{"compound": "ZnHfCl6", "space_group": "P-31c", "method": "HSE", "theoretical band gap [eV]": 5.11}
{"compound": "ordered Ga0.25Al0.75P0.75Sb0.25", "space_group": "Cm, monoclinic", "method": "HISS", "theoretical band gap [eV]": 1.40}
{"compound": "Fe14IrGe", "space_group": "Cmmm, orthorhombic", "method": "r²SCAN", "electrons per atom (filled shells, Fe 3d)": 6.7, "band centre from the Fermi level (filled shells, Fe 3d) [eV]": -2.52, "electrons per atom (filled shells, Ir 5d)": 8.1, "band centre from the Fermi level (filled shells, Ir 5d) [eV]": -3.60, "electrons per atom (filled shells, Ge 4s)": 1.5, "band centre from the Fermi level (filled shells, Ge 4s) [eV]": -9.92}
{"compound": "ordered Sr0.5Ca0.5MnO3", "space_group": "Pmc21, orthorhombic", "method": "r²SCAN+U shifted to the HSE06 gap", "theoretical onset above band gap [eV]": 0.11, "onset of direct absorption at 10 per μm [eV]": 2.60, "direct absorption at 589 nm [per μm]": 0.00, "efficiency of an ideal solar cell 0.5 μm thick by direct absorption [%]": 13.6}
{"compound": "TaV8Mo", "space_group": "C2/m, monoclinic", "method": "r²SCAN", "volume [Å³/atom]": 14.0}
{"compound": "K2NaInP2", "space_group": "Ibam", "method": "r²SCAN+rVV10", "rms displacement along one axis at 298 K (K) [Å]": 0.155, "rms displacement along one axis at 298 K (Na) [Å]": 0.131, "rms displacement along one axis at 298 K (In) [Å]": 0.104, "rms displacement along one axis at 298 K (P) [Å]": 0.112}
{"compound": "vertical Mo0.25W0.75Se2/WTe2 heterostructure of monolayers", "method": "HSE06 with r²SCAN's spin-orbit shift", "theoretical lower sheet's gap [eV]": 1.14, "theoretical upper sheet's gap [eV]": 1.74}
{"compound": "LaTiClF6", "space_group": "P63/mmc, hexagonal", "method": "r²SCAN", "electron self-trapping energy [eV]": 1.22, "depth of the self-trapped electron's level [eV]": 2.49, "self-trapping energy of an electron on a metal or metalloid [eV]": 1.22}
{"compound": "CdZnGe2As4", "space_group": "I-4", "method": "r²SCAN", "strongest infrared line [cm-1]": 265, "strongest infrared line's intensity [km/mol]": 537, "total infrared intensity [km/mol]": 1197, "highest polar longitudinal frequency [cm-1]": 276}
{"compound": "Rb2PdI2Cl2", "space_group": "Pmm2, orthorhombic", "method": "r²SCAN+rVV10 shifted to the HSE06 gap", "theoretical onset above band gap [eV]": 0.80, "onset of direct absorption at 10 per μm [eV]": 3.06, "direct absorption at 589 nm [per μm]": 0.00, "efficiency of an ideal solar cell 0.5 μm thick by direct absorption [%]": 5.5}
{"compound": "O3-NaRhO2", "space_group": "R-3m, rhombohedral", "method": "r²SCAN", "mean on site force constant (Na) [N/m]": 71, "mean on site force constant (Rh) [N/m]": 479, "mean on site force constant (O) [N/m]": 217}
{"compound": "YbCdSn", "space_group": "P-62m", "method": "r²SCAN", "rms displacement at 298 K (Yb, c) [Å]": 0.101, "rms displacement at 298 K (Yb, perpendicular to c) [Å]": 0.108, "rms displacement at 298 K (Cd, c) [Å]": 0.128, "rms displacement at 298 K (Cd, perpendicular to c) [Å]": 0.113, "rms displacement at 298 K (Sn, c) [Å]": 0.095, "rms displacement at 298 K (Sn, perpendicular to c) [Å]": 0.101}
{"compound": "La2Hf2O7 glass", "system": "N_O center, site average", "method": "r²SCAN", "remark": "the same calculation in HSE06 failed its lab check; a learned potential made the glass", "transition level above valence band (+1/0) [eV]": 1.33, "transition level above valence band (0/-1) [eV]": 1.44, "transition level above valence band (+1/-1) [eV]": 1.38}
{"compound": "Dy2O2(SO4)", "space_group": "C2/c, monoclinic", "system": "p-type conduction", "method": "r²SCAN + spin-orbit coupling", "Seebeck coefficient at 600 K (doping 1e+18 per cm³) [μV/K]": 829, "Seebeck coefficient at 600 K (doping 1e+19 per cm³) [μV/K]": 631, "Seebeck coefficient at 600 K (doping 1e+20 per cm³) [μV/K]": 432, "Seebeck coefficient at 600 K (doping 1e+21 per cm³) [μV/K]": 233}
{"compound": "Fe3CoSi4", "space_group": "R3, rhombohedral", "method": "r²SCAN", "elastic constant (C15) [GPa]": 1.0}
{"compound": "La5Sb4Te", "space_group": "Immm, orthorhombic", "method": "r²SCAN+rVV10", "permittivity at 633 nm (ε1)": 9.6, "permittivity at 633 nm (ε2)": 9.0}
{"compound": "Sc2RuAuC", "space_group": "P4/mmm", "method": "r²SCAN", "colour CIELAB (L*)": 74, "colour CIELAB (a*)": 2, "colour CIELAB (b*)": 4, "colour CIELAB (C*)": 5}
{"compound": "Zn0.625Pt0.375O", "space_group": "P63mc, hexagonal", "system": "randomly substituted solid solution", "method": "HSE", "remark": "The cell didn't keep the structure that is given, since its atoms moved up to 1.5 Å from their sites, the atoms of one kind of site moved 0.52 Å together and it was strained by 6%, so its values are those of a distorted form", "theoretical band gap [eV]": 0.90}
{"compound": "TiFe6P4", "space_group": "P-6m2, hexagonal", "method": "r²SCAN", "resistivity times mean free path along worst axis [×10⁻¹⁶ Ω m²]": 89.8}
{"compound": "W2MoSe4S2", "space_group": "P3m1", "method": "r²SCAN+rVV10", "hole mass (in the ab plane) [m_e]": 0.85, "hole mass (along c) [m_e]": 2.5}
{"compound": "Ba4PdAg3", "space_group": "Pmm2, orthorhombic", "system": "Pt_Pd center, on 1 of 4 sublattice sites", "method": "PET-OMat-S (machine-learned potential)", "substitution energy [eV]": -0.42}
{"compound": "Mg2TeO5", "space_group": "Cmcm, orthorhombic", "method": "rSCAN", "remark": "doubtful: it includes the strain energy of another functional's geometry", "formation energy [eV/atom]": -2.17}
{"compound": "MnScInTe3", "space_group": "P21/m, monoclinic", "method": "r²SCAN+rVV10", "energy above hull [meV/atom]": 38, "cohesive energy [eV/atom]": 3.80, "density [g/cm³]": 5.39, "formation energy with spin-orbit coupling [eV/atom]": -0.819}
{"compound": "NiCr2V3(PO4)6", "space_group": "P1, triclinic", "method": "r²SCAN+U", "elastic constant (C45) [GPa]": -0.7, "elastic constant (C46) [GPa]": -1.7, "elastic constant (C56) [GPa]": 4.0}